{"formula": "YLiSiO₄(121̄) slab", "sg": "P2₁/c", "case": "O-terminated, with O and 2 O beneath", "xc": "r²SCAN", "position of filled surface states above the valence band edge [eV]": 0.54, "bulk CBM minus lowest unoccupied surface-state energy [eV]": 0.47, "isotropic part of the surface stress tensor (positive for tension) [N/m]": 1.0}